Calculated properties

| compound | symmetry | case | observed | functional | remark | result |
|---|---|---|---|---|---|---|
| orthorhombic chromium diarsenide | Pnnm, no. 58 | - | - | DFT-HSE06 | not the ground state; doubtful: the cell isn't fully relaxed | theoretical E_gap 0.0 eV |
| monoclinic ordered Mg0.25Zn0.75S | Pm, no. 6 | - | - | DFT-r2SCAN | - | splitting of the top two valence bands 0.01 eV |
| ScAg2Zn10 | Fmmm | - | - | DFT-r2SCAN | - | interband ε2 at 0.5 eV 94; interband ε2 at 0.75 eV 67; interband ε2 at 1 eV 47; interband ε2 at 1.25 eV 29; interband ε2 at 1.5 eV 22; interband ε2 at 2 eV 18 |
| CuAgTlAlS4 | I-4 | - | - | mBJ | - | theoretical E_gap 0.7 eV |
| K3PS4 | I-43m | - | - | TASK | - | hole effective mass (harmonic mean over directions) 1.620 mₑ |
| tetragonal CaCu2Ga2 | I4/mmm, no. 139 | - | - | DFT-r2SCAN | - | ε1 at 633 nm -10; optical dielectric constant (imaginary part, 633 nm) 13 |
| monoclinic nickel metaphosphate | C2/c, no. 15 | T = 300 K | - | r²SCAN+U | - | median group speed of heat-carrying modes in the direction of poorest heat conduction 2.4 km s⁻¹; median lifetime of the phonons responsible for heat conduction along the hardest heat-flow direction 15 ps |
| 36H-SiC | P3m1 | - | - | DFT-r2SCAN | - | net magnetization 0.0 μ_B/atom |
| SnH4 | I-43m | - | - | r²SCAN+D3(BJ) | - | ΔHf 0.3 eV/atom |
| Cu2Al2SeSTe2 | C2 | - | - | MACE-MPA-0+D3(BJ) (machine-learned potential) | without LO-TO splitting | highest optical phonon frequency at Γ 370 1/cm |
| monoclinic Ca2GaBr | P2_1/m, no. 11 | - | - | DFT-HSE06 | - | theoretical smallest valence-to-conduction band separation at the same k-point 0.41 eV; theoretical Eg (with SOC) 0.16 eV; theoretical min. direct gap (incl. SOC) 0.41 eV |
| monoclinic BaMgGeSe4 | P2_1/m, no. 11 | - | - | r²SCAN+rVV10 | - | me* along b 0.51 mₑ; conduction-band effective mass at 4° from [101] 0.52 mₑ; conduction-band effective mass at 20° from [10−1] 2.6 mₑ |
| amorphous Ge44Si22Se34 | - | - | - | r²SCAN+rVV10 | a learned potential made the glass | harmonic heat capacity at 500 K 0.371 J/g·K; harmonic heat capacity at 600 K 0.375 J/g·K |
| PrErH2Cl4 | P-6m2 | O on Cl's site, site 2i at 2/3 1/3 0.14 | - | r²SCAN+rVV10 with HSE06 band edges | - | ZPL (h⁺ capture at q = -1) 2.85 eV; lattice relaxation energy for hole capture by the -1 charge state 2.44 eV |
| orthorhombic CaSbF5 | Pbcm, no. 57 | - | - | DFT-r2SCAN | - | mean Bader atomic volume of calcium 11.7 Å³; mean Bader atomic volume of antimony 17.2 Å³; mean Bader atomic volume of fluorine 13.5 Å³ |
| orthorhombic cobalt(II) chromate | Cmcm, no. 63 | - | - | r²SCAN+U shifted to the HSE06 gap | - | na(589 nm) 2.60; refractive index at 589 nm for light polarized along b 2.66; c-axis refractive index at 589 nm 2.47 |
| orthorhombic EuLuCuS3 | Cmcm, no. 63 | - | - | DFT-r2SCAN | - | electron effective mass mn* (density of states) 0.98 mₑ; conduction-band effective DOS at room temperature 2.4e+19 per cm³; splitting between the lowest CB and the next like-spin CB 0.27 eV; energy distance to the bottom of the conduction band of opposite spin 0.01 eV; hole DOS mass mdh 36 mₑ; valence-band effective DOS at room temperature 5.3e+21 per cm³ |
| Co2Ni5 | C2/c | - | - | r²SCAN + SOC | - | magnetic polarization J (spin only) 1.16 T |
| V2PtC | R-3m | - | - | DFT-r2SCAN | - | volume 12 Å³ per atom |
| trigonal Nb3V8In | P3m1, no. 156 | - | - | DFT-r2SCAN | - | number of electrons in occupied 4d states per Nb atom 4.3; barycentre of the filled part of the Nb 4d band referenced to the Fermi energy -1.66 eV; number of electrons in occupied 3d states per V atom 4.0; barycentre of the filled part of the V 3d band referenced to the Fermi energy -1.39 eV; number of electrons in occupied 5s states per In atom 1.1; barycentre of the filled part of the In 5s band referenced to the Fermi energy -6.58 eV |
| Hg5S2Te3 | I-4m2 | I substituting for S, 1 in 10 | - | DFT-PBEsol | doubtful: it relaxed to a cell whose proportions differ from the given one's by over 8% | ΔE_sub -0.4 eV |
| La2Mg16Sn | R3m | - | - | DFT-r2SCAN | - | mean Bader charge on lanthanum atoms 1.14 e; mean Bader charge on tin atoms -2.31 e |
| hexagonal Ba3ZnSb2O9 | P6_3/mmc, no. 194 | - | static permittivity = 13 (ceramic, at 7.7 GHz) | r²SCAN+D3 | - | total (electronic + ionic) dielectric constant 19 |
| rhombohedral Mg2ZrNi9 | R-3m, no. 166 | - | - | DFT-r2SCAN | - | resistivity × MFP, worst axis 15.4 ×10⁻¹⁶ Ω m²; degree of spin polarization of the current 20 % |
| KIn2Sn2Br7 | Imm2 | - | - | r²SCAN+rVV10 | - | theoretical min. direct gap (incl. SOC) 1.54 eV |
| Hf3SiO8 | P-43m | - | - | DFT-r2SCAN | - | shortest Si–O distance 1.67 Å; shortest Hf–O distance 2.06 Å |
| Zr2ZnGa | P4/mmm | - | - | DFT-r2SCAN | - | volume 18 Å³ per atom |
| tetragonal AlInAs2(112) [zincblende (110)] covered by face-centered cubic Al(110) | - | - | - | r²SCAN+rVV10 | - | shortest interatomic distance across the interface 2.45 Å; interfacial dipole shift -0.474 eV |
| trigonal Ba2MnF6 | P-3m1, no. 164 | - | - | r²SCAN+U | the magnetic order is undecided | net magnetization 0.0 μ_B/atom |
| triclinic chromous phosphate | P-1, no. 2 | - | - | DFT-HSE06 | - | theoretical smallest valence-to-conduction band separation at the same k-point 4.50 eV |
| Hf3Ge2 | P4/mbm | Ti substituting for Ge, 1 in 12 | - | optB86b-vdW | doubtful: it includes the strain energy of another functional's geometry | ΔE_sub 2.5 eV |
| orthorhombic scandium aluminate | Cmcm, no. 63 | - | ScAlO3 (perovskite, Pnma): density = 4.28 g/cm³ | DFT-r2SCAN | - | D_calc 4.38 g/cm^3; ΔE vs. competing phases 74 meV/atom; cohesive energy Ec 6.74 eV/atom |